Computed values

Calculations on B2 MgAu in Pm-3m, #221 (-2.4% [001] uniaxial strain) with PBE yield a near-Fermi-level density of states (DOS, window half-width ≈ 0.2 eV) of 0.273 states/eV per atom, a ⟨v_F⟩ of 13.12 10⁵ m/s, an isotropically averaged Drude plasma energy of 8.859 eV, a ħω_p,ab of 8.878 eV, a c-axis Drude plasma frequency of 8.820 eV and a ρ × λ (directional average) of 8.651 10⁻¹⁶ Ω m².